At the r2SCAN meta-GGA level, La2Au4Zn3Al (P-4m2) shows a K$_{0}$ of 97 GPa.